## triclinic Bi2O(SO4)2 (P-1), electrons
HSE06 results
Seebeck coefficient at 600 K (doping 1e+18 per cm³): -636 μV/K
Seebeck coefficient at 600 K (doping 1e+19 per cm³): -438 μV/K
Seebeck coefficient at 600 K (doping 1e+20 per cm³): -237 μV/K
Seebeck coefficient at 600 K (doping 1e+21 per cm³): -26 μV/K

## NaTaN2 (R-3m), holes
HSE06 with spin–orbit coupling results
Seebeck coefficient at 600 K (doping 1e+18 per cm³): 580 μV/K
Seebeck coefficient at 600 K (doping 1e+19 per cm³): 383 μV/K
Seebeck coefficient at 600 K (doping 1e+20 per cm³): 200 μV/K
Seebeck coefficient at 600 K (doping 1e+21 per cm³): 107 μV/K

## monoclinic K2ZrGe2O7 (C2/c), electrons
r²SCAN with spin–orbit coupling results
Seebeck coefficient at 600 K (doping 1e+18 per cm³): -502 μV/K
Seebeck coefficient at 600 K (doping 1e+19 per cm³): -307 μV/K
Seebeck coefficient at 600 K (doping 1e+20 per cm³): -136 μV/K
Seebeck coefficient at 600 K (doping 1e+21 per cm³): -65 μV/K

## SrAl2Ge2O8 (P-3), electrons
r²SCAN with spin–orbit coupling results
Seebeck coefficient at 600 K (doping 1e+18 per cm³): -480 μV/K
Seebeck coefficient at 600 K (doping 1e+19 per cm³): -285 μV/K
Seebeck coefficient at 600 K (doping 1e+20 per cm³): -114 μV/K

## orthorhombic In5As3S3 (Pmm2), electrons
HSE06 with spin–orbit coupling results
Seebeck coefficient at 600 K (doping 1e+18 per cm³): -319 μV/K
Seebeck coefficient at 600 K (doping 1e+19 per cm³): -144 μV/K
Seebeck coefficient at 600 K (doping 1e+20 per cm³): -46 μV/K

## tetragonal AgCu2SbS4 (I-42m), electrons
HSE06 with spin–orbit coupling results
Seebeck coefficient at 600 K (doping 1e+18 per cm³): -357 μV/K
Seebeck coefficient at 600 K (doping 1e+19 per cm³): -181 μV/K
Seebeck coefficient at 600 K (doping 1e+20 per cm³): -103 μV/K

## monoclinic BiTeO4 (C2), electrons
r²SCAN with spin–orbit coupling results
Seebeck coefficient at 600 K (doping 1e+18 per cm³): -634 μV/K
Seebeck coefficient at 600 K (doping 1e+19 per cm³): -437 μV/K
Seebeck coefficient at 600 K (doping 1e+20 per cm³): -252 μV/K
Seebeck coefficient at 600 K (doping 1e+21 per cm³): -105 μV/K

## monoclinic YAg2SbS4 (P2/m), holes
r²SCAN with spin–orbit coupling results
remark: The undoped crystal's own electrons and holes change the coefficient by 10 μV/K or more up to 10¹⁸ per cm³ at 600 K and up to 10¹⁹ at 900 K, and the second set's often at heavier doping and lower temperature too. Those values hang on the gap, and on giving electrons and holes the same relaxation time. r2SCAN usually makes a gap too narrow. HSE06 gives these bands a gap of 0.79 eV
Seebeck coefficient at 600 K (doping 1e+18 per cm³): 471 μV/K
Seebeck coefficient at 600 K (doping 1e+19 per cm³): 357 μV/K
Seebeck coefficient at 600 K (doping 1e+20 per cm³): 208 μV/K
Seebeck coefficient at 600 K (doping 1e+21 per cm³): 82 μV/K

## tetragonal LaYS2F2 (P4mm), holes
r²SCAN with spin–orbit coupling results
Seebeck coefficient at 600 K (doping 1e+18 per cm³): 716 μV/K
Seebeck coefficient at 600 K (doping 1e+19 per cm³): 518 μV/K
Seebeck coefficient at 600 K (doping 1e+20 per cm³): 324 μV/K
Seebeck coefficient at 600 K (doping 1e+21 per cm³): 152 μV/K

## cubic Mg3ZnO4 (Pm-3m), holes
HSE06 with spin–orbit coupling results
Seebeck coefficient at 600 K (doping 1e+18 per cm³): 744 μV/K
Seebeck coefficient at 600 K (doping 1e+19 per cm³): 546 μV/K
Seebeck coefficient at 600 K (doping 1e+20 per cm³): 347 μV/K
Seebeck coefficient at 600 K (doping 1e+21 per cm³): 150 μV/K

## rhombohedral strontium nitride hydride (R-3m), electrons
r²SCAN with spin–orbit coupling results
Seebeck coefficient at 600 K (doping 1e+18 per cm³): -649 μV/K
Seebeck coefficient at 600 K (doping 1e+19 per cm³): -451 μV/K
Seebeck coefficient at 600 K (doping 1e+20 per cm³): -258 μV/K
Seebeck coefficient at 600 K (doping 1e+21 per cm³): -105 μV/K

## YBiMg2O6 (R3), electrons
r²SCAN with spin–orbit coupling results
Seebeck coefficient at 600 K (doping 1e+18 per cm³): -514 μV/K
Seebeck coefficient at 600 K (doping 1e+19 per cm³): -318 μV/K
Seebeck coefficient at 600 K (doping 1e+20 per cm³): -142 μV/K
Seebeck coefficient at 600 K (doping 1e+21 per cm³): -36 μV/K

## rhombohedral AlGeS (R-3m), electrons
r²SCAN with spin–orbit coupling results
remark: The undoped crystal's own electrons and holes change the coefficient by 10 μV/K or more up to 10¹⁸ per cm³ at 600 K and up to 10¹⁹ at 900 K, and the second set's often at heavier doping and lower temperature too. Those values hang on the gap, and on giving electrons and holes the same relaxation time. r2SCAN usually makes a gap too narrow. HSE06 gives these bands a gap of 0.78 eV
Seebeck coefficient at 600 K (doping 1e+18 per cm³): -328 μV/K
Seebeck coefficient at 600 K (doping 1e+19 per cm³): -443 μV/K
Seebeck coefficient at 600 K (doping 1e+20 per cm³): -255 μV/K
Seebeck coefficient at 600 K (doping 1e+21 per cm³): -98 μV/K

## hexagonal NdCdGa (P-62m), holes
HSE06 results
Seebeck coefficient at 600 K (doping 1e+18 per cm³): -23 μV/K
Seebeck coefficient at 600 K (doping 1e+19 per cm³): -23 μV/K
Seebeck coefficient at 600 K (doping 1e+20 per cm³): -22 μV/K
Seebeck coefficient at 600 K (doping 1e+21 per cm³): 32 μV/K

## YGeF7 (P21), electrons
HSE06 with spin–orbit coupling results
Seebeck coefficient at 600 K (doping 1e+18 per cm³): -548 μV/K
Seebeck coefficient at 600 K (doping 1e+19 per cm³): -351 μV/K
Seebeck coefficient at 600 K (doping 1e+20 per cm³): -167 μV/K
Seebeck coefficient at 600 K (doping 1e+21 per cm³): -39 μV/K

## tetragonal La5AgSe8 (I-4), holes
r²SCAN with spin–orbit coupling results
Seebeck coefficient at 600 K (doping 1e+18 per cm³): 682 μV/K
Seebeck coefficient at 600 K (doping 1e+19 per cm³): 484 μV/K
Seebeck coefficient at 600 K (doping 1e+20 per cm³): 286 μV/K
Seebeck coefficient at 600 K (doping 1e+21 per cm³): 92 μV/K

## rhombohedral barium silicofluoride (R-3m), electrons
r²SCAN with spin–orbit coupling results
Seebeck coefficient at 600 K (doping 1e+18 per cm³): -495 μV/K
Seebeck coefficient at 600 K (doping 1e+19 per cm³): -299 μV/K
Seebeck coefficient at 600 K (doping 1e+20 per cm³): -124 μV/K

## monoclinic lanthanum monosilicate (C2/c), holes
HSE06 with spin–orbit coupling results
Seebeck coefficient at 600 K (doping 1e+18 per cm³): 705 μV/K
Seebeck coefficient at 600 K (doping 1e+19 per cm³): 507 μV/K
Seebeck coefficient at 600 K (doping 1e+20 per cm³): 309 μV/K
Seebeck coefficient at 600 K (doping 1e+21 per cm³): 113 μV/K

## Ba3CaGe2O6 (P-3m1), holes
r²SCAN with spin–orbit coupling results
Seebeck coefficient at 600 K (doping 1e+18 per cm³): 610 μV/K
Seebeck coefficient at 600 K (doping 1e+19 per cm³): 412 μV/K
Seebeck coefficient at 600 K (doping 1e+20 per cm³): 223 μV/K
Seebeck coefficient at 600 K (doping 1e+21 per cm³): 80 μV/K

## GeAs4Te7 (P-3m1), holes
r²SCAN with spin–orbit coupling results
remark: The undoped crystal's own electrons and holes change the coefficient by 10 μV/K or more up to 10¹⁸ per cm³ at 300 K, up to 10¹⁹ at 600 K and up to 10²⁰ at 900 K, and the second set's often at heavier doping and lower temperature too. Those values, of which some even have their sign reversed, hang on the gap, and on giving electrons and holes the same relaxation time. r2SCAN usually makes a gap too narrow
Seebeck coefficient at 600 K (doping 1e+19 per cm³): 170 μV/K
Seebeck coefficient at 600 K (doping 1e+20 per cm³): 172 μV/K
Seebeck coefficient at 600 K (doping 1e+21 per cm³): 38 μV/K

## Mg2PN3 (Cmc21), holes
r²SCAN with spin–orbit coupling results
Seebeck coefficient at 600 K (doping 1e+18 per cm³): 700 μV/K
Seebeck coefficient at 600 K (doping 1e+19 per cm³): 502 μV/K
Seebeck coefficient at 600 K (doping 1e+20 per cm³): 307 μV/K
Seebeck coefficient at 600 K (doping 1e+21 per cm³): 136 μV/K

## monoclinic BaPt2P3 (P21/c), electrons
r²SCAN with spin–orbit coupling results
remark: The undoped crystal's own electrons and holes change the coefficient by 10 μV/K or more up to 10¹⁸ per cm³ at 300 K, up to 10²⁰ at 600 K and up to 10²⁰ at 900 K, and the second set's often at heavier doping and lower temperature too. Those values, of which some even have their sign reversed, hang on the gap, and on giving electrons and holes the same relaxation time. r2SCAN usually makes a gap too narrow. HSE06 gives these bands a gap of 0.46 eV
Seebeck coefficient at 600 K (doping 1e+18 per cm³): 23 μV/K
Seebeck coefficient at 600 K (doping 1e+19 per cm³): -65 μV/K
Seebeck coefficient at 600 K (doping 1e+20 per cm³): -234 μV/K
Seebeck coefficient at 600 K (doping 1e+21 per cm³): -89 μV/K

## Zn4SeS3 (P-43m), electrons
r²SCAN with spin–orbit coupling results
Seebeck coefficient at 600 K (doping 1e+18 per cm³): -370 μV/K
Seebeck coefficient at 600 K (doping 1e+19 per cm³): -184 μV/K
Seebeck coefficient at 600 K (doping 1e+20 per cm³): -58 μV/K

## orthorhombic La3BiO4Se3 (Amm2), electrons
r²SCAN with spin–orbit coupling results
Seebeck coefficient at 600 K (doping 1e+18 per cm³): -723 μV/K
Seebeck coefficient at 600 K (doping 1e+19 per cm³): -525 μV/K
Seebeck coefficient at 600 K (doping 1e+20 per cm³): -330 μV/K
Seebeck coefficient at 600 K (doping 1e+21 per cm³): -155 μV/K